First-principles data

Cd₂Ti₂N (space group P-3m1) by r²SCAN => density 7.18 g/cm³, cohesive energy 4.17 eV/atom, states at Fermi level 0.438 per eV per atom
Ga3AlN4 (space group Pm), N on Al's site by r2SCAN with HSE06 band edges => transition level above valence band (-1/-2) 3.49 eV, transition level below conduction band (-1/-2) 0.23 eV